Task: estimate the r²SCAN+rVV10 result for amorphous 66ZnO–34SnO$_2$ (mol%) (remark: a learned potential made the glass).
Answer: density 6.143 g/cm³, Young's modulus 116.288 GPa, mean coordination of the cations 4.873, mean bond length 2.028 Å and formation energy -1.656 eV/atom

Task: estimate the r²SCAN+U result for KNiO$_2$ [I$\bar{4}$2d].
Answer: energy of formation -1.20 eV per atom

Q: What does r²SCAN give for Au$_6$HfNb [C2/m]?
A: The field gradient Vzz (Hf) is 9.95 ×10²¹ V/m², the quadrupole coupling size (Hf) is 811 MHz, the highest NQR line (Hf) is 173 MHz, the field gradient Vzz (Nb) is 6.30 ×10²¹ V/m² and the field gradient's asymmetry (Nb) is 0.16.

Task: estimate the r²SCAN + spin-orbit coupling result for ThRu4P12 [Im-3] (remark: The undoped crystal's own electrons and holes change the coefficient by 10 μV/K or more up to 10¹⁸ per cm³ at 300 K, up to 10¹⁹ at 600 K and up to 10²⁰ at 900 K, and the second set's often at heavier doping and lower temperature too. Those values hang on the gap, and on giving electrons and holes the same relaxation time. r2SCAN usually makes a gap too narrow. HSE06 gives these bands a gap of 0.37 eV).
Answer: undoped Seebeck coefficient (300 K) 141 μV/K, undoped Seebeck coefficient (600 K) 77 μV/K and undoped Seebeck coefficient (900 K) 60 μV/K

Task: estimate the r²SCAN result for Ir$_2$La$_3$Si$_3$ [Cmcm].
Answer: nearest neighbours (Ir–Si) 2.42 Å and nearest neighbours (La–Si) 3.09 Å

Q: What does r²SCAN give for Ni2IrZn6 [P-3m1]?
A: The unscreened plasma energy of free electrons is 5.24 eV, the least unscreened plasma energy over polarisations is 4.37 eV, the lowest plasmon is 14.05 eV, the plasmonic quality −ε1/ε2 at 633 nm is 0.30, the sunlight absorbed by an opaque piece is 36 % and the daylight through a 10 nm film is 26 %.

Task: estimate the mBEEF result for Co$_5$Se$_8$ [I$\bar{4}$m2].
Answer: density of states within about 0.4 eV of the Fermi level 0.481 states/eV per atom

Q: What does r²SCAN+rVV10 give for NSe$_3$Te$_4$Y$_8$ [R$\bar{3}$m]?
A: The unscreened plasma energy of free electrons is 2.25 eV, the least unscreened plasma energy over polarisations is 1.34 eV, the lowest plasmon is 16.09 eV, the sunlight absorbed by an opaque piece is 55 %, the daylight through a 10 nm film is 52 % and the width of hyperbolic range is 0.00 eV.

Q: What does r²SCAN+rVV10 give for tetragonal CuMnAs(110) deposited on 4H SiC(0001)A?
A: The shortest distance across is 1.84 Å and the interface dipole is -1.75 eV.

Task: estimate the r²SCAN + spin-orbit coupling result for C$_{11}$H$_{12}$ClN$_3$S$_2$ [P$\bar{1}$].
Answer: valence spin splitting 0.00 meV, valence spin splitting coefficient α 0.00 eV Å, conduction spin splitting 0.00 meV and conduction spin splitting coefficient α 0.00 eV Å

Q: What does SevenNet-l3i5 (machine-learned potential) give for Co$_3$Cr$_2$ [I4/mmm] (remark: without LO-TO splitting)?
A: The top optical phonon is 297 cm⁻¹.

Task: estimate the PBEsol+DMFT at 600 K with a fixed double counting, paramagnetic result for Mn$_2$V [P$\bar{3}$m1] (double counting: fixed, bands: pbesol, kelvin: 600).
Answer: paramagnet's gap by DMFT 0.0 eV, paramagnet's largest lasting local moment along one axis by DMFT 3.10 μB and largest instantaneous local moment along one axis by DMFT 3.42 μB